Computed values

compound, symmetry, theory, result
HfZr3Br8, R3m, HSE06+D3, unit cell volume (hexagonal axes) 897.5 Å³; number of formula units Z 3; volume per atom 24.93 Å³
Mn5FeOsIr3, I41md, r²SCAN, volume of the conventional unit cell (40 atoms) 539.6 Å³
Hg6Se4TeS, Cm, HSE, cell volume V 715.0 Å³; number of atoms in the cell 24
MgS, P63/mmc, r²SCAN, unit-cell volume 84.44 Å³; number of formula units Z 2
K3FeO4, Pnma, r2SCAN+U, volume of the unit cell 543.0 Å³; number of atoms in the cell 32
MnCo5Ge3, P63/mcm, r²SCAN, unit cell volume (Z = 2) 213.3 Å³; volume per atom 11.85 Å³
Ca3SrNb2O9, P-3m1, r²SCAN, volume of the conventional unit cell 225.4 Å³; number of formula units Z 1; volume per atom 15.03 Å³
Y2ScN3, P-3m1, r²SCAN, volume of the unit cell 81.34 Å³; number of atoms in the cell 6; volume per atom 13.56 Å³
NaZr2AsTe2, R-3m, GGA-PBEsol, volume of the unit cell (hexagonal axes) 440.6 Å³; number of formula units Z 3; volume per atom 24.48 Å³
KHf2S4, P21/m, GGA-PBEsol, cell volume (14 atoms) 342.9 Å³; volume per atom 24.49 Å³
Sc4AgNi2Mg, R-3m, BEEF-vdW, "volume of the unit cell (hexagonal axes, Z = 3) 449.8 Å³"
La4Ta2O11, P-1, SevenNet-l3i5 (machine-learned potential), volume of the conventional unit cell (34 atoms) 501.5 Å³
Y3CuO6, P-1, r2SCAN+U, cell volume V 128.8 Å³; number of formula units Z 1; volume per atom 12.88 Å³
LiSn2As3, Cmc21, r²SCAN, volume of the conventional unit cell 649.9 Å³; number of formula units Z 4
Mg3ZnTi2Si2O12, P1, r²SCAN, volume of the unit cell 218.0 Å³; number of atoms in the cell 20
Nb2Ni2GeSi, Pmc21, GGA-PBEsol, conventional cell volume 162.9 Å³; number of atoms in the cell 12
PbGe9, Cm, MACE-MPA-0 (machine-learned potential), unit-cell volume 498.1 Å³; number of formula units Z 2
Ag4In3, I4mm, GGA-PBEsol, unit-cell volume 276.0 Å³; number of atoms in the cell 14
TaMoO4, P21/c, GGA-PBE, conventional cell volume (12 atoms) 131.7 Å³; volume per atom 10.98 Å³
KSrBi, P63/mmc, GGA-PBEsol, cell volume V (Z = 2) 215.9 Å³
BaSr4O5, C2/m, r2SCAN+rVV10, volume of the unit cell 355.4 Å³; number of formula units Z 2
thallium(I) hexafluoroantimonate, R-3, r²SCAN, "unit-cell volume (hexagonal axes, 24 atoms) 387.1 Å³"
IrSn2, C2/m, r²SCAN, cell volume V (Z = 4) 249.3 Å³; volume per atom 20.78 Å³
TbTcAl, Imma, r²SCAN, cell volume V (Z = 4) 225.6 Å³